DFT results

## rhombohedral K$_{3}$MnO$_{3}$Se [R3c]
r²SCAN shifted to the HSE06 gap results
photon energy hν at the 1 per micron onset of direct absorption: 2.97 eV
computed onset energy in excess of the band gap E$_{g}$: 0.00 eV
photon energy hν at the 10 per micron onset of direct absorption: 3.02 eV
linear absorption coefficient (direct transitions, 589 nm): 0.00 per μm
ideal solar cell efficiency for a 0.5 μm thick absorber with direct absorption only: 3.8 %

## hexagonal YZnGe [P6$_{3}$/mmc]
r²SCAN+SOC results
remark: The undoped crystal's own electrons and holes change the coefficient by 10 μV/K or more up to 10²¹ per cm³ at 300 K, up to 10²¹ at 600 K and up to 10²¹ at 900 K, and the second set's often at heavier doping and lower temperature too. Those values, of which some even have their sign reversed, hang on the overlap, and on giving electrons and holes the same relaxation time. r2SCAN can close a real gap. HSE06 gives these bands no gap
thermopower S (undoped, a direction, 300 K): -10 μV/K
thermopower S (undoped, a direction, 600 K): -18 μV/K
thermopower S (undoped, a direction, 900 K): -24 μV/K

## orthorhombic CaBi$_{2}$S$_{4}$ [Cmcm]
r²SCAN+rVV10 shifted to the HSE06 gap results
computed onset energy in excess of the band gap E$_{g}$: 0.19 eV
photon energy hν at the 10 per micron onset of direct absorption: 2.51 eV
linear absorption coefficient (direct transitions, 589 nm): 2.9 per μm
ideal solar cell efficiency for a 0.5 μm thick absorber with direct absorption only: 23.0 %

## tetragonal Zr$_{4}$PdZn$_{3}$ [P4/mmm]
r²SCAN results
remark: metallic, and in good metals electrons carry most of the heat
B/G: 3.07
longitudinal sound velocity: 4.79 km/s
shear-wave speed c$_{s}$: 2.28 km/s
average speed of sound: 2.57 km/s
θ$_{D}$: 290 K
minimum lattice thermal conductivity: 0.75 W/m-K